DFT results

| Formula | Symmetry | Method | Result |
|---|---|---|---|
| Rh₇Ca₃B₂ | R3̄m, #166 | DFT (r2SCAN) | unscreened Drude plasma frequency ħω_p 3.55 eV; minimum unscreened plasma energy over polarizations 3.08 eV; lowest plasmon energy 10.15 eV; plasmonic quality factor −ε_1/ε_2 at 633 nm 0.75; solar absorptance of an opaque sample 32 %; light transmittance τ_v of a 10 nm layer 31 % |
| IrSc₃Si₃ | C2/m, #12 | DFT (r2SCAN) | unscreened Drude plasma frequency ħω_p 2.41 eV; minimum unscreened plasma energy over polarizations 2.29 eV; lowest plasmon energy 17.57 eV; solar absorptance of an opaque sample 51 %; light transmittance τ_v of a 10 nm layer 31 %; width of the energy range where the principal components of Re ε differ in sign 0.00 eV |
| Zr₄CN₃ | R3̄m, #166 | DFT (r2SCAN) | unscreened Drude plasma frequency ħω_p 6.98 eV; minimum unscreened plasma energy over polarizations 5.99 eV; lowest plasmon energy 15.23 eV; plasmonic quality factor −ε_1/ε_2 at 633 nm 4.8; solar absorptance of an opaque sample 25 %; light transmittance τ_v of a 10 nm layer 77 % |
| W₄TiHf | F4̄3m, #216 | DFT (r2SCAN) | unscreened Drude plasma frequency ħω_p 4.61 eV; lowest plasmon energy 20.92 eV; solar absorptance of an opaque sample 41 %; light transmittance τ_v of a 10 nm layer 13 %; average interband ε₂ between 800 and 2500 nm 27 |